GdReO4Cl [P-1]; PBE+U; cell volume (14 atoms) 257.2 Å³
Rh2PdZn3 [P4/mmm]; PET-OMAD-S (machine-learned potential); cell volume V (6 atoms) 79.70 Å³
Au3In2Bi2 [C2/m]; GGA-PBEsol; unit cell volume 339.6 Å³; number of atoms in the cell 14
thenardite-type Cd2SiO4; AM05; volume of the conventional unit cell 703.4 Å³; number of atoms in the cell 56
MgZrRhIn [F-43m]; r2SCAN+SOC; volume of the unit cell (Z = 4) 287.3 Å³
AcSCl [F-43m]; SevenNet-l3i5 (machine-learned potential); volume of the conventional unit cell (Z = 4) 359.5 Å³
RbHgGaF6 [P312]; r²SCAN; unit cell volume (9 atoms) 163.9 Å³
Ni4AgAl5 [P4/mmm]; MACE-MPA-0 (machine-learned potential); unit-cell volume (Z = 1) 128.8 Å³; volume per atom 12.88 Å³